DFT-LDA predicts that cubic CdPtNiPb in F-43m, No. 216 has a unit cell volume (16 atoms) of 265.2 Å³.

revTPSS predicts that Nb5Ga3 in I4/mcm has a unit cell volume of 529.3 Å³, a number of formula units Z of 4 and a volume per atom of 16.54 Å³.

HSEsol gives tetragonal Pt4Pd4Ga in I4/mmm, No. 139 a volume of the unit cell of 259.4 Å³ and a number of atoms in the cell of 18.

r2SCAN meta-GGA predicts that stannite Cu2CdGeSe4 in I-42m has a unit cell volume (16 atoms) of 369.4 Å³.

r2SCAN meta-GGA predicts that cubic Ti2MoPt in Fm-3m, No. 225 has a unit cell volume of 245.0 Å³ and a number of atoms in the cell of 16.

DFT (PBEsol) gives Cu2HfSSe2 in C2/m a unit cell volume of 467.3 Å³, a number of atoms in the cell of 24 and a volume per atom of 19.47 Å³.

r2SCAN meta-GGA predicts that tetragonal Nb5W4Mo in P4/mmm, No. 123 has a unit cell volume of 167.9 Å³ and a number of formula units Z of 1.

DFT (PBEsol) predicts that tetragonal ScAlN2 in P4/nmm, No. 129 has a unit cell volume of 78.99 Å³ and a number of formula units Z of 2.

r2SCAN meta-GGA gives orthorhombic Ga3P2As in Imm2, No. 44 a conventional cell volume of 252.2 Å³ and a number of atoms in the cell of 12.

MACE-MPA-0 (machine-learned potential) gives body-centered cubic Mo a unit-cell volume (2 atoms) of 31.29 Å³.

DFT (PBE) predicts that Heusler TmPd2Pb has a volume of the conventional unit cell of 321.3 Å³ and a number of atoms in the cell of 16.

PET-OMAD-S (machine-learned potential) gives rhombohedral PbSnSSe in R3m, No. 160 a cell volume (hexagonal axes, Z = 3) of 311.8 Å³.

AM05 gives monoclinic CaTaNbO6 in Cm, No. 8 a cell volume of 248.4 Å³, a number of atoms in the cell of 18 and a volume per atom of 13.80 Å³.

DFT (PBEsol) gives cubic Pt3Mg7 in Im-3m, No. 229 a unit-cell volume of 782.9 Å³, a number of atoms in the cell of 40 and a volume per atom of 19.57 Å³.

DFT-LDA gives tetragonal Sr4IrAu in P4/mmm, No. 123 a cell volume of 187.1 Å³ and a number of atoms in the cell of 6.

MACE-MPA-0 (machine-learned potential) predicts that FeNi2Zn in Pmmm has a volume of the unit cell (Z = 1) of 47.41 Å³.